Calculated properties

Ti4MoSe4 (space group I4/m); DFT (r2SCAN); phonon-limited resistivity at 300 K along the best direction in r2SCAN, with any correction for spin-orbit coupling: 60.04 μΩ cm
GaLa3O (space group Pm-3m); DFT (r2SCAN); phonon-limited resistivity at 300 K along the best direction in r2SCAN, with any correction for spin-orbit coupling: 29.34 μΩ cm